DFT results

compound; symmetry; theory; remark; result
In3Pd; P63/mmc, no. 194; PBEsol; -; cell volume V (8 atoms) 196.5 Å³
InAg6Li; Fm-3m, no. 225; r2SCAN; -; unit cell volume (32 atoms) 560.3 Å³
Cs2ZnH4; Pnma; r2SCAN; -; volume of the unit cell (Z = 4) 598.1 Å³
NiCs2As2; Cmcm, no. 63; PBE; -; unit cell volume (20 atoms) 669.4 Å³
FeTeSe; P213, no. 198; r2SCAN; -; unit cell volume (Z = 4) 266.3 Å³
hcp Na; -; PBE; -; "cell volume (2 atoms) 73.63 Å³; volume per atom 36.81 Å³"
SnPb4Se2Te3; R3m, no. 160; PBEsol; -; unit cell volume (hexagonal axes, 30 atoms) 926.5 Å³
NiCu3Ru2W2; Cm, no. 8; PBEsol; -; "conventional cell volume 411.1 Å³; number of formula units Z 4"
MnFe2I6Br2; P-3; r2SCAN+U+rVV10; -; volume of the conventional unit cell (11 atoms) 430.3 Å³
PdCo4Hf; F-43m, no. 216; r2SCAN; -; unit cell volume (Z = 4) 311.0 Å³
NpBiCl2F6; Pmmn, no. 59; r2SCAN+rVV10; -; "volume of the unit cell (20 atoms) 376.8 Å³; volume per atom 18.84 Å³"
beta-SrCN2; R-3m; HSE06; -; unit cell volume (hexagonal axes, Z = 3) 206.9 Å³
Be17Hf2; R-3m, no. 166; r2SCAN; -; unit cell volume (hexagonal axes, 57 atoms) 526.1 Å³
AuAgZr; Cmcm, no. 63; r2SCAN+rVV10; -; "cell volume 223.2 Å³; number of atoms in the cell 12"
AlIn5P6; Pm, no. 6; PBEsol; -; "cell volume 293.8 Å³; number of formula units Z 1"
chalcopyrite AlAgS2; -; r2SCAN+D3; -; "unit-cell volume 334.2 Å³; number of atoms in the cell 16"
Pd2SrAs2; P4/nmm, no. 129; PBE; -; unit-cell volume (Z = 2) 204.7 Å³
TaNb3N; P2/m; r2SCAN; -; "unit cell volume 78.00 Å³; number of atoms in the cell 5"
CuSeO4·H2O; P-1, no. 2; r2SCAN; -; unit cell volume (Z = 2) 193.1 Å³
Cd6SSeTe4; Cm; r2SCAN; -; "unit cell volume 791.9 Å³; number of formula units Z 2; volume per atom 33.00 Å³"
CrBiGeO5; P21/c, no. 14; r2SCAN+U+rVV10; -; "cell volume V 372.5 Å³; number of formula units Z 4; volume per atom 11.64 Å³"
CsRbLi2Br3Cl; Amm2; HSE06; -; "volume of the conventional unit cell 520.1 Å³; number of formula units Z 2"
post-perovskite IrCaO3; -; LDA; doubtful; "unit-cell volume 216.8 Å³; number of formula units Z 4"
RhNi3Zr2Si4; P-4m2, no. 115; r2SCAN; -; "cell volume 139.1 Å³; number of atoms in the cell 10"
Rh3Se8; R-3, no. 148; r2SCAN; -; "unit cell volume (hexagonal axes, 33 atoms) 654.4 Å³; volume per atom 19.83 Å³"
pyrite-type NiAs2; Pa-3; PBE; -; "volume of the unit cell (Z = 4) 194.5 Å³; volume per atom 16.21 Å³"
ZrRuRhGa; F-43m; PBEsol; -; "unit cell volume 241.7 Å³; number of atoms in the cell 16; volume per atom 15.11 Å³"
Mg3Zn3In4N8; C2; r2SCAN; -; "volume of the unit cell 491.5 Å³; number of formula units Z 2; volume per atom 13.65 Å³"
TaTiHf2O8; P2, no. 3; CHGNet 0.3.0 (machine-learned potential); -; "volume of the unit cell 161.7 Å³; number of formula units Z 1"
ordered Cs0.75K0.25Au; Im-3m, no. 229; r2SCAN; -; "volume of the conventional unit cell (16 atoms) 597.0 Å³; volume per atom 37.31 Å³"
AgHoSe2; P212121, no. 19; r2SCAN; -; "volume of the unit cell 392.8 Å³; number of atoms in the cell 16"
Bi2Sb4Se9; P-1, no. 2; HSE06+D3; -; "unit cell volume (15 atoms) 418.4 Å³; volume per atom 27.90 Å³"